## Gd2ZnO4 (space group C2/m)
DFT (r2SCAN) results
root-mean-square displacement of Gd along one axis at 0 K: 0.031 Å
root-mean-square displacement of Zn along one axis at 0 K: 0.052 Å
root-mean-square displacement of O along one axis at 0 K: 0.057 Å

## K3AlP2 (space group P-1), S replacing P (S(P)), Wyckoff 2i, at 0.41 0.41 0.96 in direct coordinates
r2SCAN+rVV10 with HSE06 band edges results
remark: further charges may be stable
zero-phonon line (ZPL) for hole capture at q = 0: 1.25 eV
lattice relaxation energy for hole capture by the 0 charge state: 0.66 eV
average vibrational quantum for hole capture by a center of charge 0: 25 meV
lower bound on the Huang–Rhys factor S for hole capture in charge state 0: 26.9
ΔEb (classical, nonradiative hole capture, q = 0): 0.13 eV
peak emission energy Eem for hole capture at charge 0 (if radiative): 0.59 eV

## monoclinic Al2Ge2O7(100) with an orthorhombic ScGe(001) overlayer
r2SCAN+rVV10 results
remark: this method failed a lab check: work of separation
interfacial work of separation: 1.86 J m⁻²

## BaCa2MgSi2O8 (space group P-3), Li replacing Ca (Li(Ca))
r2SCAN with HSE06 band edges results
remark: further charges may be stable
ε(0/-) − Ev: 1.46 eV
Ec − ε(0/-): 5.48 eV

## Zr2Al3 (space group Fdd2)
DFT (r2SCAN) results
N_4d(EF) of Zr in states/(eV·Zr atom): 0.91
N_3p(EF) of Al in states/(eV·Al atom): 0.16

## VFePt2 (space group Pmmn)
DFT (r2SCAN) results
slope of ln(magnetic moment) vs. ln(volume): 1.29
bulk modulus (K): 207 GPa

## TiS (space group I41md)
hybrid DFT (HSE06) results
theoretical energy of the lowest unoccupied state relative to the highest occupied state: 0.197 eV
theoretical largest energy gap near the Fermi level: 0.208 eV

## Mn3NiSi4 (space group R3)
DFT (r2SCAN) results
remark: doubtful: it includes the strain energy of another functional's geometry
formation energy: -0.32 eV per atom

## AuV2O6 (space group P-1)
r2SCAN+U and HSE06 results
position of the strongest infrared absorption band: 481 cm-1
infrared intensity IIR of the strongest IR-active phonon: 2959 km/mol
IR intensity summed over all modes: 10683 km/mol
highest polar LO phonon frequency: 952 cm-1

## Ag2Sb2S5 (space group P-1)
DFT (r2SCAN) results
formation energy: -0.13 eV per atom

## GeSi2As3 (space group C2/m)
r2SCAN+rVV10 results
vibrational contribution to the free energy at 50 K: 42 meV/atom
vibrational contribution to the free energy at 100 K: 39 meV/atom
vibrational contribution to the free energy at 200 K: 23 meV/atom
vibrational contribution to the free energy at 298 K: -2 meV/atom
vibrational contribution to the free energy at 600 K: -120 meV/atom
vibrational contribution to the free energy at 1000 K: -335 meV/atom

## CsLiSO3·2H2O (space group Cm)
DFT (r2SCAN) results
absolute value of the nuclear quadrupole coupling constant of lithium: 0.062 MHz
highest nuclear quadrupole resonance frequency of lithium: 0.031 MHz
S-site Vzz: -19.9 ×10²¹ V/m²
S-site field-gradient asymmetry parameter: 0.02
absolute value of the nuclear quadrupole coupling constant of sulfur: 33.5 MHz
highest nuclear quadrupole resonance frequency of sulfur: 16.7 MHz

## MnGaTaO6 (space group P42nm), at 300 K
r2SCAN+U results
Λ_median of heat-carrying phonons: 62 nm
v_median of heat-carrying phonons: 3.5 km/s
median lifetime of heat-carrying phonons: 16 ps

## cadmium orthostannate (Cd2SnO4) (space group Fddd)
DFT (r2SCAN) results
harmonic mean of the directional hole effective masses: 2.787 m0
median optical transition energy E_med: 6.698 eV

## Si/Zr0.9Ga0.1O1.95 interface
dielectric-dependent PBE0 results
remark: a learned potential made the glass; this method failed its lab check
theoretical band gap of the dielectric: 5.646 eV

## LaMn2Ir3 (space group P6/mmm)
DFT (r2SCAN) results
number of electrons in occupied 5d states per Ir atom: 8.0
occupied Ir 5d band center relative to the Fermi level: -2.87 eV

## Cs2BiGaBr6 (space group I4/m)
r2SCAN+rVV10 results
formation energy: -1.31 eV per atom

## CaYMn2O6 (space group Pmn2_1)
r2SCAN+U results
44 component of the elastic stiffness tensor in Voigt notation: 54.6 GPa
55 component of the elastic stiffness tensor in Voigt notation: 95.7 GPa
66 component of the elastic stiffness tensor in Voigt notation: 116 GPa

## KTl5Br6 (space group C2/m)
r2SCAN+rVV10 results
hydrostatic pressure coefficient of the energy gap: -149 meV/GPa
theoretical slope of Eg versus the natural logarithm of volume: 3.16 eV
theoretical direct band gap deformation potential ∂Eg,dir/∂ln V: 2.96 eV
bulk modulus (K): 21.2 GPa

## Co20Si3B6 (space group Fm-3m)
DFT (r2SCAN) results
largest atom-resolved magnetic moment: 1.49 μB
magnetisation μ0M: 0.94 T
spin polarization ratio at the Fermi energy (absolute value): 24 %
energy change from FM to the most stable non-FM ordering: 38 meV per magnetic atom

## carbon diselenide (CSe2) (space group Pa-3)
DFT-LDA results
theoretical smallest valence-to-conduction band gap at the same k-point: 2.103 eV

## Y2Ni4Ge3P (space group P4mm)
DFT (r2SCAN) results
average interband ε₂ between 800 and 2500 nm: 23

## Tl3YbSe3 (space group P2_1/m)
r2SCAN+rVV10 results
formation energy: -0.97 eV per atom

## BaAg6Sn6 (space group Immm)
DFT (r2SCAN) results
ħω_p: 4.65 eV
root-mean-square Fermi velocity: 7.42 ×10⁵ m/s
interconnect figure of merit ρλ: 18.2 ×10⁻¹⁶ Ω m²
smallest principal plasma frequency: 4.45 eV
maximum plasma energy ħω_p: 4.76 eV
ρλ along the most favorable axis: 16.9 ×10⁻¹⁶ Ω m²